Computed values

Task: estimate the r2SCAN meta-GGA result for neutral antisite gallium on the arsenic sublattice (site 2 of 8) in In3GaAl4As8 in Cm, no. 8 (simulation box of 32 atoms).
Answer: mean outward NN displacement Δr around the defect 0.027 angstrom and maximum host-atom displacement Δr_max 0.125 angstrom

Q: What does r2SCAN meta-GGA give for a neutral copper vacancy in Co2Ni3Cu in P-3m1, no. 164 (simulation box of 36 atoms)?
A: The mean outward NN displacement Δr around the defect is -0.040 angstrom and the maximum host-atom displacement Δr_max is 0.044 angstrom.

Task: estimate the r2SCAN meta-GGA result for a neutral Cl vacancy in MnBiS2Cl in Pnma (40-atom cell) (remark: not the ground state).
Answer: mean outward NN displacement Δr around the defect 0.251 angstrom and maximum host-atom displacement Δr_max 0.261 angstrom

Q: What does HSE06 hybrid DFT give for a neutral sulfur vacancy (site 3 of 3) in K2Sn2S5 in C2/c, no. 15 (simulation box of 36 atoms)?
A: The mean outward NN displacement Δr around the defect is 0.078 angstrom and the maximum host-atom displacement Δr_max is 0.665 angstrom.

Q: What does r2SCAN meta-GGA give for a neutral selenium vacancy (next to 3 Cr and 1 Zn) in Zn2Cr3GaSe8 in R-3m, no. 166 (simulation box of 28 atoms) (remark: not the ground state)?
A: The mean outward NN displacement Δr around the defect is 0.301 angstrom and the maximum host-atom displacement Δr_max is 0.830 angstrom.

Q: What does r2SCAN meta-GGA give for neutral antisite antimony on the zirconium sublattice in Hf2Zr3Sb3 in P63/mcm, no. 193 (simulation box of 32 atoms)?
A: The mean outward NN displacement Δr around the defect is -0.075 angstrom and the maximum host-atom displacement Δr_max is 0.208 angstrom.

Task: estimate the r2SCAN meta-GGA result for neutral antisite tellurium on the titanium sublattice (7-fold site) in Ti3VTe6 in R-3, no. 148 (simulation box of 30 atoms).
Answer: mean outward NN displacement Δr around the defect 0.218 angstrom and maximum host-atom displacement Δr_max 0.787 angstrom

Q: What does r2SCAN meta-GGA give for a neutral zinc vacancy (site 5 of 6) in ScNi2Zn10 in P-1, no. 2 (simulation box of 26 atoms)?
A: The mean outward NN displacement Δr around the defect is -0.025 angstrom and the maximum host-atom displacement Δr_max is 0.266 angstrom.

Task: estimate the r2SCAN meta-GGA result for a neutral nickel vacancy in Rh2NiGa3 in P4/mmm, no. 123 (simulation box of 24 atoms).
Answer: mean outward NN displacement Δr around the defect -0.059 angstrom and maximum host-atom displacement Δr_max 0.066 angstrom

Q: What does r2SCAN meta-GGA give for neutral antisite tin on the gold sublattice in Zr6AuSn in Pm-3, no. 200 (simulation box of 32 atoms)?
A: The mean outward NN displacement Δr around the defect is 0.045 angstrom and the maximum host-atom displacement Δr_max is 0.045 angstrom.

Task: estimate the r2SCAN meta-GGA result for a neutral yttrium vacancy in LaYOs4 in F-43m, no. 216 (simulation box of 48 atoms).
Answer: mean outward NN displacement Δr around the defect 0.007 angstrom and maximum host-atom displacement Δr_max 0.382 angstrom

Q: What does r2SCAN meta-GGA give for a neutral strontium vacancy in Sr2Ir4ZnSn3 in P-4m2, no. 115 (simulation box of 30 atoms)?
A: The mean outward NN displacement Δr around the defect is -0.025 angstrom and the maximum host-atom displacement Δr_max is 0.123 angstrom.